## PSr [P-62m]
PBEsol results
lowest Γ-point phonon frequency excluding acoustic modes (imaginary reported as negative): 104.8 cm^-1
lattice thermal conductivity at 300 K, averaged over x, y and z: 4.755 W m⁻¹ K⁻¹
phonon thermal conductivity κph in the plane normal to c at 300 K: 4.708 W m⁻¹ K⁻¹
κL along the c axis at 300 K: 4.848 W m⁻¹ K⁻¹
mean phonon thermal conductivity κph at 300 K, excluding phonon-isotope scattering: 4.770 W m⁻¹ K⁻¹

## Br6CsHfRb [P-31c]
r2SCAN+rVV10 results
Vzz(Cs): 4.56 ×10²¹ V/m²
cesium electric field gradient (EFG) asymmetry parameter: 0.00
magnitude of the Cs quadrupole coupling constant: 0.378 MHz
highest NQR transition frequency for Cs: 0.081 MHz
Vzz(Rb): 2.23 ×10²¹ V/m²
rubidium electric field gradient (EFG) asymmetry parameter: 0.00

## Pd2MnIn [P4/mmm]
r2SCAN results
reflectance trough wavelength: 610 nm
reflectance at the local minimum of the reflection spectrum: 45 %

## I5InSn2 [I4/mcm]
HSE06 results
calculated min. direct gap: 2.12 eV

## Ga3Nb [I4/mmm]
PBEsol+DMFT results
largest local d moment surviving at long times in the paramagnet: 0.078 μB
largest instantaneous d-electron local moment: 1.713 μB
quasiparticle mass renormalization: 1.087

## MnNi2V [P4/mmm]
r2SCAN results
average volume per atom: 11.7 Å³ per atom

## CaNbIr2Al [I-4m2]
r2SCAN results
elastic shear modulus: 36.0 GPa
Young's modulus: 99.8 GPa
negative ratio of transverse to axial strain: 0.39
crystallographic density Dx: 9.39 g/cm^3
bulk modulus under hydrostatic loading: 144 GPa
A^U: 0.69

## magnesium bromide (0001) (P-3m1)/aluminum phosphide (110) (F-43m)
r2SCAN+rVV10 results
work of separation W_sep: 0.164 J/m^2
shortest interatomic distance across the interface: 3.59 Å
interface dipole barrier: -0.128 eV